According to r²SCAN, Y5MgIn6 in Immm, No. 71 has a permittivity at 633 nm (ε1) of 2.1 and a permittivity at 633 nm (ε2) of 21.
According to r2SCAN with spin–orbit coupling, p-type carriers in Sr3Lu2O6 in I4/mmm, No. 139 has a Seebeck coefficient at 900 K (doping 1e+18 per cm³) of 801 μV/K, a Seebeck coefficient at 900 K (doping 1e+19 per cm³) of 603 μV/K, a Seebeck coefficient at 900 K (doping 1e+20 per cm³) of 405 μV/K and a Seebeck coefficient at 900 K (doping 1e+21 per cm³) of 211 μV/K.
According to PET-MAD-S 1.6 (machine-learned potential), HgCd6Se5Te2 in R3m, No. 160 has a volume of 30.7 Å³ per atom.
At the r²SCAN level, D022 TaPd3 in I4/mmm, No. 139 shows a shear modulus of 92.5 GPa, a Young's modulus of 245 GPa, a Poisson ratio of 0.32, a density of 13.7 g/cm³, a hydrostatic bulk modulus of 231 GPa and a universal anisotropy index of 0.73.
At the r2SCAN+U level, Cd2Mn(PO4)2 in P-1, No. 2 shows an energy of formation of -2.21 eV per atom.
At the PBEsol+DMFT level, Ni6In2C in Fm-3m, No. 225 shows a largest lasting moment of a d shell in the paramagnet of 0.045 μB, a largest instantaneous moment of a d shell of 1.012 μB and a mass enhancement of the quasiparticles of 1.341.
According to r2SCAN+rVV10, lanthanum monoantimonide in P4/mmm, No. 123 has an elastic constant (C11) of 127 GPa, an elastic constant (C12) of 33.7 GPa, an elastic constant (C13) of 35.9 GPa, an elastic constant (C33) of 103 GPa, an elastic constant (C44) of 1.7 GPa and an elastic constant (C66) of 42.4 GPa.
At the HSE06 level, the (103) surface of Sr3V2H2O5 in Immm, No. 71 (outermost layer H, subsurface O, Sr and VO, from the bulk band edges) shows a surface electron affinity of 1.67 eV.
According to r2SCAN+rVV10, Cs2Bi3 in Fmmm, No. 69 has a plasma frequency of 0.47 eV, a rms Fermi velocity of 3.05 ×10⁵ m/s, a resistivity times mean free path of 705 ×10⁻¹⁶ Ω m², a lowest plasma frequency of 0.32 eV, a highest plasma frequency of 0.67 eV and a resistivity times mean free path along best axis of 373 ×10⁻¹⁶ Ω m².
At the r²SCAN level, Sc2Hf2Zr in Cmcm shows an electrons per atom (filled shells, Sc 3d) of 1.8, a band centre from the Fermi level (filled shells, Sc 3d) of -0.94 eV, an electrons per atom (filled shells, Hf 5d) of 3.0, a band centre from the Fermi level (filled shells, Hf 5d) of -1.45 eV, an electrons per atom (filled shells, Zr 4d) of 3.2 and a band centre from the Fermi level (filled shells, Zr 4d) of -1.32 eV.
At the r²SCAN level, ZrNb2N in P4/nmm, No. 129 shows a mean Bader basin volume (Zr) of 12.7 Å³, a mean Bader basin volume (Nb) of 18.2 Å³ and a mean Bader basin volume (N) of 12.3 Å³.
According to r²SCAN, Ca2Ag4Zn3In in P-4m2, No. 115 has an electrons per atom (filled shells, In 5p) of 2.9 and a band centre from the Fermi level (filled shells, In 5p) of -2.70 eV.
At the r²SCAN level, BaAgB3S6 in Cc, No. 9 (remark: signs depend on the cell's orientation) shows a piezoelectric strain coefficient (d11) of 4.1 pC/N, a piezoelectric strain coefficient (d12) of -3.8 pC/N, a piezoelectric strain coefficient (d13) of -1.4 pC/N, a piezoelectric strain coefficient (d15) of -6.4 pC/N, a piezoelectric strain coefficient (d24) of 4.4 pC/N and a piezoelectric strain coefficient (d26) of -5.3 pC/N.
According to r2SCAN with HSE06 band edges, O vacancy in La2ZnPdO6 in P21/c (site 4e at 0.34 0.21 0.05) has a zero phonon line (hole capture at charge 0) of 1.65 eV.
At the r²SCAN level, Mg3CuZn2 in Cmmm, No. 65 shows a width of hyperbolic range of 0.00 eV and a mean interband ε2 from 800 to 2500 nm of 49.
According to HSE06 with spin–orbit coupling, Cd4BeTe5 in I-4 has a undoped Seebeck coefficient (a, 900 K) of -563 μV/K and a undoped Seebeck coefficient (c, 900 K) of -582 μV/K.
At the r²SCAN level, La2Rh3SnGe4 in P-4m2, No. 115 shows a density of 8.38 g/cm³.
At the r2SCAN with HSE06 band edges level, a silicon dopant on an aluminum site (SiAl) in Ca3AlP3 in Pnma, No. 62 (at the defect's most favorable μ limit) (remark: further charges may be stable) shows a formation energy with Fermi level in mid gap of 0.50 eV.
At the r²SCAN level, the (001) surface of Sc4ZrO in C2/c, No. 15 (outermost layer a half-occupied layer of O, subsurface Sc) shows an outer atoms move out from slab middle (O) of -1.06 Å.
According to HSE06, Ag4Bi2O5 in Pnna, No. 52 has a computed band gap of 2.94 eV.
At the r2SCAN+rVV10 level, Ba3Sn2Sb4 in C2/c, No. 15 shows a hole mass (at 12° from c) of 0.15 m_e, a hole mass (at 12° from the normal to the bc plane) of 0.91 m_e and a hole mass (along b) of 1.1 m_e.
At the r²SCAN level, Ta3Nb3In2 in I4mm, No. 107 shows a volume of 18.8 Å³ per atom.
According to LDA, mercury(I) fluoride in I4/mmm, No. 139 (pressurized to 8 GPa) (remark: doubtful: it relaxed to a cell whose proportions differ from the given one's by over 8%; without LO-TO splitting) has a top optical phonon of 347 cm⁻¹.
At the LDA level, L12 PdCu3 in Pm-3m, No. 221 shows an energy of formation of -0.09 eV per atom.